Calculated properties

Ca-Ag-Zn compound Ca₃AgZn₃ (space group C2/m); r²SCAN; energy above hull (E_hull): 31 meV/atom; cohesive energy: 2.20 eV/atom; Fermi-level density of states: 0.67 per eV per atom; unenhanced Sommerfeld coefficient γ: 10.99 mJ/(mol K²); ρ: 4.13 g/cm^3
copper nickel chromium selenide (CuNiCr₄Se₈) (space group F4̄3m); r²SCAN; energy above hull (E_hull): 2 meV/atom; cohesive energy: 3.75 eV/atom; Fermi-level density of states: 0.36 per eV per atom; unenhanced Sommerfeld coefficient γ: 12.0 mJ/(mol K²); ρ: 5.74 g/cm^3
LaCuO3 (space group R-3c), +1.2% uniaxial strain along [11-20]; PBEsol+DMFT; Sommerfeld coefficient γ: 3.585 mJ/(mol K²)
iron cobalt silicide (Fe₆CoSi) (space group P4/mmm); r²SCAN; energy above hull (E_hull): 29 meV/atom; cohesive energy: 4.82 eV/atom; Fermi-level density of states: 0.53 per eV per atom; unenhanced Sommerfeld coefficient γ: 9.92 mJ/(mol K²); ρ: 7.68 g/cm^3
NiPtSi2 (space group P21/m); r²SCAN; phonon entropy S_ph(50 K): 8.0 J/(mol K); phonon entropy S_ph(100 K): 30.4 J/(mol K); phonon entropy S_ph(200 K): 74.8 J/(mol K); phonon entropy S_ph(298 K): 108.0 J/(mol K); phonon entropy S_ph(600 K): 173.6 J/(mol K); phonon entropy S_ph(1000 K): 223.6 J/(mol K)
SrPd3Be2 (space group P6/mmm); r²SCAN; energy above hull (E_hull): 0.0 meV/atom; cohesive energy: 4.22 eV/atom; Fermi-level density of states: 0.29 per eV per atom; unenhanced Sommerfeld coefficient γ: 4.08 mJ/(mol K²); ρ: 7.50 g/cm^3
Y2RhPt5 (space group Pbam); r²SCAN; energy above hull (E_hull): 18 meV/atom; cohesive energy: 6.23 eV/atom; Fermi-level density of states: 0.89 per eV per atom; unenhanced Sommerfeld coefficient γ: 16.80 mJ/(mol K²); ρ: 15.33 g/cm^3; SOC-corrected formation energy: -0.933 eV/atom
scandium palladium telluride (ScPd₆Te) (space group P4/mmm); r²SCAN; energy above hull (E_hull): 54 meV/atom; cohesive energy: 4.39 eV/atom; Fermi-level density of states: 0.50 per eV per atom; unenhanced Sommerfeld coefficient γ: 9.44 mJ/(mol K²); ρ: 10.4 g/cm^3; SOC-corrected formation energy: -0.521 eV/atom
aluminum selenide (Al₂Se₃) (space group Imm2); r²SCAN+rVV10; phonon entropy S_ph(50 K): 20.5 J/(mol K); phonon entropy S_ph(100 K): 55.5 J/(mol K); phonon entropy S_ph(200 K): 114.0 J/(mol K); phonon entropy S_ph(298 K): 156.5 J/(mol K); phonon entropy S_ph(600 K): 238.5 J/(mol K); phonon entropy S_ph(1000 K): 301.0 J/(mol K); vs measured: Al2Se3 (phase not stated): standard entropy 157 J/(mol K) (298 K)
Ag-Cu compound AgCu₃ (space group Pmmm); PBEsol; softest optical mode frequency at q = 0 (negative if unstable): 110.4 cm⁻¹; average linear thermal expansion coefficient at 300 K: 15.05 10⁻⁶/K; average Grüneisen parameter at 300 K: 2.149; C_p(300 K): 98.56 J/(mol K); S at 298.15 K: 139.64 J/(mol K)
Ta-Nb-W-Mo compound TaNbWMo (space group F4̄3m); r²SCAN; softest optical mode frequency at q = 0 (negative if unstable): 173.3 cm⁻¹; average linear thermal expansion coefficient at 300 K: 5.579 10⁻⁶/K; average Grüneisen parameter at 300 K: 1.708; C_p(300 K): 96.64 J/(mol K); S at 298.15 K: 128.20 J/(mol K)
Cu₃GeTe₄ (space group Pmn2₁); r²SCAN+rVV10; energy above hull (E_hull): 9 meV/atom; cohesive energy: 3.42 eV/atom; Fermi-level density of states: 0.34 per eV per atom; unenhanced Sommerfeld coefficient γ: 6.48 mJ/(mol K²); ρ: 6.24 g/cm^3; SOC-corrected formation energy: -0.104 eV/atom
strontium calcium yttrium sulfide (Sr₂CaYS₄) (space group P2/m); r²SCAN; energy above hull (E_hull): 28 meV/atom; cohesive energy: 5.09 eV/atom; Fermi-level density of states: 0.23 per eV per atom; unenhanced Sommerfeld coefficient γ: 4.32 mJ/(mol K²); ρ: 3.68 g/cm^3
Ni2As (space group Fm-3m); PBEsol+DMFT; Sommerfeld coefficient γ: 7.554 mJ/(mol K²)
MgFe2B4 (space group Immm); r²SCAN; energy above hull (E_hull): 74 meV/atom; cohesive energy: 5.27 eV/atom; Fermi-level density of states: 0.25 per eV per atom; unenhanced Sommerfeld coefficient γ: 4.13 mJ/(mol K²); ρ: 5.01 g/cm^3
M-type YTaO₄; r²SCAN; C_V,m at 50 K: 16.2 J/(mol K); C_V,m at 100 K: 46.8 J/(mol K); C_V,m at 200 K: 90.0 J/(mol K); C_V,m at 298 K: 112.8 J/(mol K); C_V,m at 600 K: 138.0 J/(mol K); C_V,m at 1000 K: 145.2 J/(mol K)